Computed values

LaHf2F11 (lanthanum hafnium fluoride) (space group Ibam, no. 72)
functional: r2SCAN meta-GGA
per-axis rms displacement of La atoms from equilibrium at 298 K: 0.071 Å
per-axis rms displacement of Hf atoms from equilibrium at 298 K: 0.069 Å
per-axis rms displacement of F atoms from equilibrium at 298 K: 0.140 Å